DFT results

AgIn(SO4)2 [C2/m], In on Ag's site, in the growth that favours it most; r2SCAN with HSE06 band edges (remark: further charges may be stable); midgap formation energy 3.20 eV
CdRu₂Al₃ [No. 123]; PET-OMAD-S (machine-learned potential); lowest optical phonon frequency at Γ (imaginary shown as negative) 82.95 cm⁻¹
Zr₂AuZn₂ [No. 12]; DFT (r2SCAN); real part of the dielectric function at 633 nm -4.8; imaginary part of the relative permittivity at 633 nm 19
MoWO5 [Amm2]; DFT (LDA); DOS within ~0.2 eV of EF 0.323 states/eV per atom
Ag4CdFe2SnO8 [C2/m]; DFT (r2SCAN); E_form -1.1 eV atom⁻¹
V₆GaSi [No. 38]; DFT (r2SCAN); V/N 13 A^3/atom
MgMnO₄ [No. 20]; DFT (r2SCAN); ⟨μ_spin(Mn)⟩ including induced moments 1 μ_B
2H-MoS2 [P63/mmc], F on S's site next to interstitial H; hybrid DFT (HSE06) (remark: shallow levels aren't counted); most positive stable charge state 2 e; lowest stable charge state q_min -1 e